HfMoNb (space group #156) by SCAN+rVV10 -> volume of the unit cell (Z = 1) 53.57 Å³
Ga2PAs (space group #46) by PBE -> cell volume 717.8 Å³, number of formula units Z 8
NaGaSn7 (space group #160) by r²SCAN+rVV10 -> unit cell volume (hexagonal axes) 840.0 Å³, number of atoms in the cell 27
Ga3AlPAs3 (space group #156) by r²SCANh -> unit-cell volume 176.2 Å³, number of atoms in the cell 8